compound & space group & method & result \\
\hline
Zn5TeSe4 & No. 119 & r2SCAN & electron Fröhlich coupling constant 0.349; polaronic binding energy of a conduction electron 10 meV; conduction-band polaron mass 0.13 m0; Frohlich coupling strength for holes 0.766; polaron binding energy for holes 23 meV; hole effective mass including the polaron correction 0.54 m0 \\
USnS4 & C2/m & r²SCAN+rVV10 & energy above the hull (EAH) 216 meV per atom; cohesive energy 4.57 eV/atom; D_calc 5.16 g/cm3; E_form (SOC) -0.968 eV/atom \\